{"compound": "SnSi4Ge5", "space_group": "I-4", "method": "DFT-PBEsol", "conventional cell volume [Å³]": 449.0, "number of formula units Z": 2, "volume per atom [Å³]": 22.45}
{"compound": "Pd3Cu2AuIn6", "space_group": "R-3", "method": "DFT-PBEsol", "unit-cell volume (hexagonal axes) [Å³]": 712.2, "number of formula units Z": 3}
{"compound": "AlAs", "method": "PET-OMAD-S (machine-learned potential)", "unit-cell volume [Å³]": 183.2, "number of formula units Z": 4}
{"compound": "HfZr2TiO8", "space_group": "Cmm2", "method": "DFT-r2SCAN", "unit cell volume (24 atoms) [Å³]": 291.6}
{"compound": "Cu2MgSi4O12", "space_group": "P-1", "method": "DFT-r2SCAN", "volume of the conventional unit cell (19 atoms) [Å³]": 207.3}
{"compound": "α-Bi", "method": "DFT-PBEsol", "volume of the conventional unit cell (hexagonal axes) [Å³]": 206.5, "number of atoms in the cell": 6}
{"compound": "Cs2LiAlH6", "space_group": "Fm-3m", "method": "revPBE", "unit-cell volume (Z = 4) [Å³]": 639.7, "volume per atom [Å³]": 15.99}
{"compound": "CsTl2TiBr8", "space_group": "P2/m", "method": "r²SCAN+rVV10", "volume of the conventional unit cell [Å³]": 382.7, "number of formula units Z": 1}
{"compound": "zincblende CdSe", "method": "B3LYP", "unit cell volume (8 atoms) [Å³]": 242.6}
{"compound": "Bi2LaGaO6", "space_group": "R3", "method": "DFT-r2SCAN", "unit-cell volume (hexagonal axes) [Å³]": 445.4, "number of formula units Z": 3}
{"compound": "OsPPo", "space_group": "P2_1/c", "method": "DFT-r2SCAN", "unit cell volume [Å³]": 241.2, "number of atoms in the cell": 12}
{"compound": "HgNbSe3", "space_group": "P1", "method": "r²SCAN+rVV10", "unit-cell volume (40 atoms) [Å³]": 1021}
{"compound": "SnReS2Se2", "space_group": "P3m1", "method": "DFT (LDA)", "volume of the unit cell [Å³]": 120.9, "number of atoms in the cell": 6, "volume per atom [Å³]": 20.15}
{"compound": "Cs4Au7Sn2", "space_group": "R-3m", "method": "DFT-r2SCAN", "cell volume (hexagonal axes) [Å³]": 1234, "number of atoms in the cell": 39}
{"compound": "Ti2Co6C", "space_group": "Fm-3m", "method": "DFT-r2SCAN", "cell volume V [Å³]": 378.7, "number of atoms in the cell": 36}
{"compound": "γ-Si3N4", "method": "revPBE", "unit cell volume [Å³]": 478.5, "number of formula units Z": 8, "volume per atom [Å³]": 8.545}
{"compound": "SrCuScTe3", "space_group": "Cmcm", "method": "HSEsol", "unit cell volume (Z = 4) [Å³]": 647.0, "volume per atom [Å³]": 26.96}
{"compound": "CsBrF6", "space_group": "R-3m", "method": "PET-MAD-S 1.6 (machine-learned potential)", "unit-cell volume (hexagonal axes, 24 atoms) [Å³]": 444.8}
{"compound": "RbZn2GaSe3S", "space_group": "C2/c", "method": "DFT-r2SCAN", "volume of the unit cell [Å³]": 3284, "number of formula units Z": 16}
{"compound": "Hf2CSb", "space_group": "P63/mmc", "method": "BLYP", "cell volume V (Z = 2) [Å³]": 146.4}
{"compound": "Ba6La2Al4O15", "space_group": "Cc", "method": "DFT-r2SCAN", "unit cell volume [Å³]": 1672, "number of formula units Z": 4}
{"compound": "Ni4SiGe", "space_group": "P-6m2", "method": "PET-OMat-S (machine-learned potential)", "conventional cell volume [Å³]": 68.39, "number of formula units Z": 1}
{"compound": "WNb3Se8", "space_group": "P-6m2", "method": "rev-vdW-DF2", "volume of the unit cell (Z = 1) [Å³]": 260.4, "volume per atom [Å³]": 21.70}
{"compound": "stibnite (Sb2S3)", "method": "OFR2", "cell volume (Z = 4) [Å³]": 491.2, "volume per atom [Å³]": 24.56}
{"compound": "NbV2Mn4Ga", "space_group": "I4/mmm", "method": "DFT-r2SCAN", "unit cell volume (16 atoms) [Å³]": 222.6}
{"compound": "Hf3Bi", "space_group": "Pm-3n", "method": "r²SCAN+rVV10", "unit cell volume (Z = 2) [Å³]": 176.5}
{"compound": "BaLa2S4", "space_group": "I-42d", "method": "r²SCAN+rVV10", "cell volume (28 atoms) [Å³]": 709.2}
{"compound": "Al3GaN2P2", "space_group": "Pm", "method": "DFT-PBEsol", "unit cell volume [Å³]": 118.9, "number of formula units Z": 1, "volume per atom [Å³]": 14.87}
{"compound": "BaSr2AlO4F", "space_group": "I4/mcm", "method": "DFT-r2SCAN", "cell volume [Å³]": 533.9, "number of atoms in the cell": 36, "volume per atom [Å³]": 14.83}
{"compound": "CsCl-type TiRu", "method": "CHGNet 0.3.0 (machine-learned potential)", "unit cell volume (2 atoms) [Å³]": 29.37}
{"compound": "Y3AlSe6", "space_group": "Cmc2_1", "method": "r²SCAN+rVV10", "unit cell volume [Å³]": 1032, "number of formula units Z": 4, "volume per atom [Å³]": 25.81}
{"compound": "Ca3ZrSi2O9", "space_group": "P2_1/c", "method": "DFT-PBE", "cell volume V (Z = 4) [Å³]": 804.0}